First-principles data

[r2SCAN meta-GGA] Ni4PtGa3 (space group Pmma): ΔE_f = -0.34 eV/atom
[r²SCAN+rVV10] CsErSiS4 (space group P2_12_12_1, orthorhombic), at T = 300 K: v_median of heat carriers along the axis of largest κ = 1.2 km/s, median relaxation time of heat-carrying phonons along the highest-κ direction = 7.9 ps
[r2SCAN meta-GGA] Zr3Pt4Sb4 (space group I-42m): average volume per atom = 23.2 Å³/atom
[TPSS] calcite-type AlBO3 (space group R-3c): calculated minimum direct band gap = 6.187 eV